DFT results

crystal  symmetry  case  method  result
VRh  P4/mmm, #123  -  r2SCAN  density of states within about 0.2 eV of the Fermi level 1.029 states/eV per atom; mean Fermi velocity 4.574 10⁵ m/s
ordered Cd₀.₂₅Hg₀.₇₅Te  I4̄2m, #121  P = 2 GPa  HSE06  calculated smallest direct gap 0.426 eV